Q: What does r²SCAN+rVV10 give for SiB:H glass (77 at.% Si, 18 at.% B and 5 at.% H, 2.435 g/cc) (remark: a learned potential made the glass)?
A: The p is 1.8 GPa.

Task: estimate the r²SCAN+rVV10 result for SiC0.613 glass (2.555 g/cc) (remark: a learned potential made the glass).
Answer: p -7.9 GPa

Q: What does r²SCAN+rVV10 give for SiN:H glass (83 at.% Si, 7 at.% N and 10 at.% H, 2.344 g/cc) (remark: a learned potential made the glass)?
A: The p is 1.7 GPa.

Q: What does r²SCAN+rVV10 give for Si:H glass (68 at.% Si and 32 at.% H, 1.885 g/cc) (remark: a learned potential made the glass; the alloy has partly unmixed)?
A: The p is 0.7 GPa.

Task: estimate the r²SCAN+rVV10 result for SiC:H glass (21 at.% Si, 51 at.% C and 28 at.% H, 2.037 g/cc) (remark: a learned potential made the glass; the alloy has partly unmixed).
Answer: p -0.3 GPa

Task: estimate the r²SCAN+rVV10 result for SiN:H glass (59 at.% Si, 36 at.% N and 5 at.% H, 2.569 g/cc) (remark: a learned potential made the glass).
Answer: p -2.1 GPa